DFT results

r²SCAN predicts that Sr$_5$Ge$_2$Si (I4/mcm) has a states at the Fermi level of 0.27 per eV per atom.
r²SCAN with HSE06 band edges predicts that Al on Ta's site in B-Ta2O5 (C2/c) (remark: further charges may be stable) has a zero phonon line (electron capture at charge -1) of 3.44 eV, a relaxation energy (electron capture at charge -1) of 1.78 eV, a mean phonon energy (electron capture at charge -1) of 53 meV, a lower bound on the Huang Rhys factor (electron capture at charge -1) of 33.3, a classical barrier to nonradiative capture (electron capture at charge -1) of 0.39 eV and an emission peak if radiative (electron capture at charge -1) of 1.66 eV.